Simulation summary

With r2SCAN, we obtain for Ge<sub>32</sub>RhSi<sub>31</sub> (space group P-43m, #215) a magnetic moment per formula unit of 0.00 μB.
Calculations on B<sub>2</sub>Ca<sub>5</sub>Mg<sub>2</sub>Rh<sub>9</sub> (space group P-6m2, #187) with r2SCAN yield a magnetic moment per formula unit of 0.00 μB.
With r2SCAN, we obtain for GaLaNi<sub>4</sub> (space group P-6m2, #187) a magnetic moment per formula unit of 0.00 μB.
With r2SCAN, we obtain for B<sub>4</sub>CMoTi<sub>2</sub> (space group R-3m, #166) a magnetic moment per formula unit of 0.00 μB.
With r2SCAN, we obtain for BiCdO<sub>6</sub>Sb (space group P312, #149) a magnetic moment per formula unit of 0.00 μB.
Calculations on Co<sub>4</sub>Ge<sub>3</sub>Nb (space group I4/mmm, #139) with HSE06 (remark: doubtful: it relaxed to a cell whose proportions differ from the given one's by over 8%; another spin order may be lower) yield a magnetic moment per formula unit of 4.80 μB.
Calculations on ClO<sub>3</sub>SmTi (space group C2/m, #12) with r2SCAN (remark: 4f moments left out) yield a magnetic moment per formula unit of 0.00 μB.
With PBE, we obtain for IrLa<sub>2</sub>Si (space group Pmn2<sub>1</sub>, #31) a magnetic moment per formula unit of 0.00 μB.
With r2SCAN, we obtain for CV<sub>3</sub> (space group Cmcm, #63) a magnetic moment per formula unit of 0.00 μB.
With r2SCAN+rVV10, we obtain for cubic zinc indium sulfide a magnetic moment per formula unit of 0.00 μB.
With optB86b-vdW, we obtain for HoIr (space group Pm-3m, #221) (remark: 4f moments left out) a magnetic moment per formula unit of 0.00 μB.
Calculations on FeMo<sub>12</sub>Si<sub>3</sub> (space group Pmmm, #47) with r2SCAN yield a magnetic moment per formula unit of 0.00 μB.
With rev-vdW-DF2, we obtain for C2ONCl (space group P-1) a magnetic moment per formula unit of 0.00 μB.
Calculations on GaMn<sub>6</sub>Si<sub>5</sub>Zr (space group P-6m2, #187) with HISS (remark: other calculations of this phase find no net moment) yield a magnetic moment per formula unit of 14.43 μB.
With r2SCAN+SOC, we obtain for MgRh<sub>3</sub>V<sub>2</sub> (space group P4/mmm, #123) (remark: other calculations of this phase find no net moment) a magnetic moment per formula unit of 2.06 μB.
Calculations on C<sub>4</sub>Si<sub>4</sub>SnV (space group Imm2, #44) with PBE (remark: another spin order may be lower) yield a magnetic moment per formula unit of 2.14 μB.